Simulation summary

PBEsol predicts that wurtzite ZnTe [P63mc] (-2.4% biaxial strain in the (0001) plane) has an out-of-plane strain ε_⊥ for the (0001) orientation of 1.360 %. HSE06 predicts that Mg2Ga3AlN4 [P3m1, No. 156] has a formation energy per atom of -0.7 eV/atom. PBE gives TaHfC2 [P4/mmm, No. 123] (fixed TaNbC2 cell) a N(E) within ~0.2 eV of E_F of 0.257 states/eV per atom and a mean Fermi speed of 8.216 10⁵ m/s. r²SCAN predicts that B2 RuGa [Pm-3m, No. 221] (at a pressure of 3 GPa) has a N(E) within ~0.2 eV of E_F of 0.835 states/eV per atom and a mean Fermi speed of 5.037 10⁵ m/s. PBEsol predicts that IrPtAg2 [P4/mmm, No. 123] has an incompressibility of 204 GPa. r²SCAN+U gives CrReF7 [I4mm] a calculated direct gap E_g^dir of 1.74 eV. PBEsol gives Al a N(E) within ~0.2 eV of E_F of 0.407 states/eV per atom, a mean Fermi speed of 14.27 10⁵ m/s, a C11 of 118.1 GPa, a C12 of 65.38 GPa, a C44 of 34.60 GPa and a polarization-averaged intraband plasma energy of 12.36 eV. Experimentally, Al (Fm-3m) has a C11 of 106.43 GPa (single crystal, 300 K), a C12 of 62 GPa (fcc, single crystal, 298 K), a C44 of 28.2 GPa (300 K) and a plasma energy of 14.76 eV (Drude fit to measurements, epsilon infinity taken as 1). PBE gives LaMgIrSi2 [I4/mmm, No. 139] a formation energy per atom of -0.8 eV/atom.